Calculated properties

Crystal, Symmetry, Method, Result
Pd₅Al₃, Cmmm, DFT (PBEsol), density of states within about 0.2 eV of the Fermi level 0.344 states/eV per atom; shear modulus (Hill average) 70.99 GPa; Young's modulus (Hill average) 188.3 GPa; Poisson's ratio (Hill average) 0.326; longitudinal speed of sound in a polycrystal 5.530 km/s; transverse speed of sound in a polycrystal 2.808 km/s
W₂Ti₃C₅, R-3m, DFT (PBEsol), density of states within about 0.2 eV of the Fermi level 0.289 states/eV per atom
Hf2WSn3, R-3m, DFT-LDA, density of states within about 0.2 eV of the Fermi level 0.970 states/eV per atom
Ru₃Al₂B₂, Cmmm, r2SCAN+SOC, density of states within about 0.2 eV of the Fermi level 0.360 states/eV per atom